Computed values

r2SCAN+rVV10 shifted to the HSE06 gap run on alpha-PbSnF₄ finished: refractive index perpendicular to the c axis at 589 nm = 2.02, nc(589 nm) = 1.92
DFT-r2SCAN run on tetragonal UCu₂Si₂ (I4/mmm, tetragonal) finished: optical reflectivity R at 450 nm = 48 %, optical reflectivity R at 550 nm = 50 %, optical reflectivity R at 633 nm = 52 %, optical reflectivity R at 650 nm = 52 %
DFT-r2SCAN run on orthorhombic Fe₅Cd (Cmmm, orthorhombic) finished: net magnetic moment μ = 2.20 μB per atom
r2SCAN+rVV10 with HSE06 band edges run on Mo(110)/TiO2-terminated cubic perovskite-type SrTiO₃(001) finished: φBn = 0.18 eV
DFT-HSE06 run on orthorhombic ZnSiO₃ (Ibam, orthorhombic), Se substitutional on Si (Se_{Si}), 1 out of 8 finished: cell length a = 9.258 angstrom, lattice parameter b = 10.50 angstrom, c = 5.646 angstrom, average distance from the dopant site to its 4 nearest neighbors = 1.812 angstrom, relative change in mean atomic volume = -2.098 %
r2SCAN+U run on BaSrCaFeO6 (F-43m) finished: Vzz at the Ba nucleus = 0.00 ×10²¹ V/m², Vzz at the Sr nucleus = 0.00 ×10²¹ V/m², Vzz at the Ca nucleus = 0.00 ×10²¹ V/m², Vzz at the Fe nucleus = 0.00 ×10²¹ V/m², Vzz at the O nucleus = 6.20 ×10²¹ V/m², quadrupole asymmetry parameter for oxygen = 0.28
r2SCAN+D3(BJ) run on cubic Ag₃Pd (Pm3̄m, cubic) finished: atomic volume = 16.2 Å³/atom
r2SCAN with spin–orbit coupling run on Tl3ThCl7 (Cm) finished: VB spin splitting = 0.00 meV, linear-in-k valence-band spin-splitting parameter = 0.09 eV Å, magnitude of the conduction-band spin splitting = 160 meV, conduction-band spin-splitting constant α = 0.51 eV Å
DFT-r2SCAN run on trigonal ZnGaAlF₆ (P312, trigonal) finished: modulus of rigidity (G) = 14.5 GPa, E = 39.4 GPa, Poisson's coefficient ν = 0.35, density = 3.56 g/cm³, bulk modulus of elasticity = 39.1 GPa, universal anisotropy = 1.4
mBJ run on GaAlSb2 (P2/m) finished: computed band-gap energy = 0.45 eV
DFT-HSE06 run on sulvanite Cu3VS4 (P-43m), Mg on Cu's site finished: ε(+/0) − Ev = 0.74 eV, donor ionization energy (+/0) = 1.30 eV, acceptor ionization energy (0/-) = 1.17 eV, Ec − ε(0/-) = 0.86 eV
DFT-r2SCAN run on Ge, pair made of a single vacancy and substitutional Si (V_{Ge}–Si_{Ge}) finished: pairing energy for Si_{Ge}× + V_{Ge}′ → (Si_{Ge}–V_{Ge})′ (isolated defects minus complex) = -0.24 eV, pairing energy for Si_{Ge}× + V_{Ge}′′ → (Si_{Ge}–V_{Ge})′′ (isolated defects minus complex) = -0.26 eV, pairing energy for Si_{Ge}× + V_{Ge}′′′ → (Si_{Ge}–V_{Ge})′′′ (isolated defects minus complex) = -0.23 eV